α-quartz silicon dioxide, gallium-carbon pair (Ga_Si–C_O) by PBE0 (remark: C_O–Ga_Si(-3) may not be converged; C_O–Ga_Si can rearrange into a lower defect) → (2-/3-) charge transition level above the VBM 6.79 eV
Li(O2)4 (R-3m) by r2SCAN+rVV10 → density of electronic states at ε_F 0.026 per eV per atom
BaAg3Si (P4/nmm) by DFT-r2SCAN → cell volume per atom 23.2 Å³ per atom
Ag(001)/N-terminated δ-MoN-structured MoN(11−20) interface by r2SCAN+rVV10 → work of separation W_sep 1.07 J/m^2, work of adhesion (capped at twice the metal surface energy) 1.07 J/m^2, contact angle 100 °, interlayer distance at the interface 1.55 Å